Simulation summary

La3PI3 (I4_132, No. 214) was studied in r²SCAN+rVV10, where its volume of the unit cell equals 1938 Å³ and its number of formula units Z equals 8. AlB2P3 (Cmcm, No. 63) was studied in rev-vdW-DF2, where its volume of the unit cell (24 atoms) equals 429.4 Å³. Within DFT-PBEsol, half-Heusler NbRuSb is found to have a volume of the unit cell (12 atoms) of 229.4 Å³. Within DFT-r2SCAN, La4Ag2O (I4/mmm, No. 139) is found to have a volume of the unit cell of 386.0 Å³, a number of atoms in the cell of 14 and a volume per atom of 27.57 Å³. Mg2OsH6 (Fm-3m, No. 225) was studied in DFT-PBE, where its volume of the unit cell (36 atoms) equals 298.1 Å³ and its volume per atom equals 8.280 Å³. Within r²SCAN+U, rhombohedral perovskite lanthanum cobaltite is found to have a volume of the unit cell (hexagonal axes, Z = 6) of 334.8 Å³ and a volume per atom of 11.16 Å³. Rb2Pb2Se3 (C2/c, No. 15) was studied in r²SCAN+rVV10, where its volume of the unit cell equals 1032 Å³, its number of formula units Z equals 4 and its volume per atom equals 36.86 Å³. Within PBE+U, 2-manganese tetraphosphide is found to have a volume of the unit cell of 194.4 Å³ and a number of atoms in the cell of 10. Within MACE-MPA-0 (machine-learned potential), Zr2TaMn3 (P4/mmm, No. 123) is found to have a volume of the unit cell of 93.94 Å³, a number of atoms in the cell of 6 and a volume per atom of 15.66 Å³. Within OFR2, Fe5Si (P-62m) is found to have a volume of the unit cell (6 atoms) of 61.54 Å³ and a volume per atom of 10.26 Å³. TaHfInC (P-3m1, No. 164) was studied in DFT-r2SCAN, where its volume of the unit cell (8 atoms) equals 131.9 Å³ and its volume per atom equals 16.49 Å³. Within DFT-PBEsol, NbW (Fd-3m) is found to have a volume of the unit cell (Z = 8) of 262.8 Å³.